In6As5N [P31m] was studied in MACE-MPA-0 (machine-learned potential), where its unit cell volume (Z = 1) equals 320.5 Å³. Within revPBE+D3, monoclinic lithium azide [C2/m, #12] is found to have a unit cell volume of 87.44 Å³ and a number of formula units Z of 2. Within r2SCAN-L, YbIrIn5 [P4/mmm] is found to have a unit cell volume of 162.8 Å³, a number of formula units Z of 1 and a volume per atom of 23.25 Å³. Within SevenNet-l3i5 (machine-learned potential), rhombohedral Be$_{3}$MgSeTe$_{3}$ [R3m, #160] is found to have a unit cell volume (hexagonal axes, 24 atoms) of 574.1 Å³. Within PET-OMat-S (machine-learned potential), tetragonal Y$_{2}$CuO$_{4}$ [I4/mmm, #139] is found to have a unit cell volume (14 atoms) of 175.8 Å³. YCu2S3 [C2/m] was studied in r²SCAN, where its unit cell volume (24 atoms) equals 456.7 Å³ and its volume per atom equals 19.03 Å³. Within MACE-MPA-0 (machine-learned potential), rhombohedral Sc$_{2}$SbS [R-3m, #166] is found to have a unit cell volume (hexagonal axes, Z = 3) of 255.2 Å³. tetragonal Tl$_{2}$SnGeCl$_{6}$ [P4/mmm, #123] was studied in PET-MAD-S 1.6 (machine-learned potential), where its unit cell volume equals 306.1 Å³, its number of formula units Z equals 1 and its volume per atom equals 30.61 Å³. orthorhombic BaMg$_{5}$Pd$_{2}$ [Immm, #71] was studied in r²SCAN, where its unit cell volume (Z = 2) equals 382.6 Å³. Within PBE0, cubic perovskite potassium tantalate is found to have a unit cell volume of 63.30 Å³, a number of formula units Z of 1 and a volume per atom of 12.66 Å³. Within GGA-PBEsol, CoPtNi [P3m1] is found to have a unit cell volume (3 atoms) of 36.89 Å³. trigonal barium zincate [P3$_{1}$21, #152] was studied in r2SCAN+rVV10, where its unit cell volume (12 atoms) equals 199.0 Å³. rhombohedral Na$_{3}$La$_{3}$Sn$_{2}$S$_{8}$ [R3m, #160] was studied in r²SCAN, where its unit cell volume (hexagonal axes, Z = 3) equals 1232 Å³ and its volume per atom equals 25.67 Å³. Within SevenNet-l3i5 (machine-learned potential), tetragonal Zr$_{4}$Ti$_{4}$CuAg$_{3}$ [I4mm, #107] is found to have a unit cell volume (Z = 2) of 454.0 Å³. Within GGA-PBEsol, trigonal ordered CdS$_{0.5}$Se$_{0.5}$ [P3m1, #156] is found to have a unit cell volume of 105.9 Å³ and a number of atoms in the cell of 4. Within PW91, zero-dimensional perovskite Cs$_{4}$PbI$_{6}$ is found to have a unit cell volume (hexagonal axes, Z = 6) of 3589 Å³.